DFT results

When a self-trapped hole in AlN (Fm-3m) is calculated with r2SCAN (remark: no self-trapped carrier was found), the self-trapping energy is 0.00 eV.

We ran r2SCAN on a self-trapped hole (STH) in P2PtSi3 (P1) (remark: no self-trapped carrier was found) and found that its self-trapping energy is 0.00 eV.

We ran r2SCAN on an excess electron self-trapped as a small polaron in Lu2O6W (P2/c) and found that its self-trapping energy is 0.65 eV, its depth of the level below the bottom of the conduction band is 1.56 eV, its strain energy of the distorted lattice is 0.91 eV and its hopping energy barrier E_hop is 0.28 eV.

When a self-trapped hole (STH) in Li5O5Ta (C2/m) is calculated with r2SCAN, the self-trapping energy is 0.81 eV, the trap level above the valence band edge is 2.28 eV, the strain energy of the distorted lattice is 1.47 eV and the hopping energy barrier E_hop is 0.27 eV.

We ran r2SCAN on a self-trapped hole (STH) in A-type La2O3 and found that its self-trapping energy is 0.50 eV, its trap level above the valence band edge is 1.39 eV, its strain energy of the distorted lattice is 0.89 eV and its hopping energy barrier E_hop is 0.22 eV.

When a self-trapped electron in baddeleyite-type NbON (P21/c) is calculated with r2SCAN (remark: no self-trapped carrier was found), the self-trapping energy is 0.00 eV.

When an excess electron self-trapped as a small polaron in GaO6SbSr2 (I4/m) is calculated with r2SCAN (remark: no self-trapped carrier was found), the self-trapping energy is 0.00 eV.

When a self-trapped hole (STH) in α-INTi is calculated with r2SCAN+rVV10 (remark: no self-trapped carrier was found), the self-trapping energy is 0.00 eV.

When a self-trapped hole (STH) in HO3Te (Pna21) is calculated with r2SCAN+rVV10, the self-trapping energy is 0.42 eV, the trap level above the valence band edge is 1.26 eV, the strain energy of the distorted lattice is 0.84 eV and the hopping energy barrier E_hop is 0.09 eV.

When a self-trapped hole in Nb2O2(SO4)3 (Pna21) is calculated with r2SCAN, the self-trapping energy is 1.02 eV, the trap level above the valence band edge is 2.56 eV and the strain energy of the distorted lattice is 1.54 eV.

We ran r2SCAN+rVV10 on a self-trapped hole in LaMg3Bi3 (R-3) (remark: no self-trapped carrier was found) and found that its self-trapping energy is 0.00 eV.

We ran r2SCAN on a self-trapped hole (STH) in Ca2O4Sn (Pbam) and found that its self-trapping energy is 0.57 eV, its trap level above the valence band edge is 1.58 eV, its strain energy of the distorted lattice is 1.01 eV and its hopping energy barrier E_hop is 0.22 eV.

We ran r2SCAN on a self-trapped hole in BaNdGaO4 (P212121) and found that its self-trapping energy is 0.59 eV, its trap level above the valence band edge is 2.03 eV and its strain energy of the distorted lattice is 1.44 eV.

When a self-trapped hole in InSiSe3 (P-31m) is calculated with r2SCAN+rVV10 (remark: no self-trapped carrier was found), the self-trapping energy is 0.00 eV.

We ran r2SCAN on an excess electron self-trapped as a small polaron in At4GeO12 (P-1) and found that its self-trapping energy is 0.60 eV, its depth of the level below the bottom of the conduction band is 2.06 eV, its strain energy of the distorted lattice is 1.46 eV and its hopping energy barrier E_hop is 0.50 eV.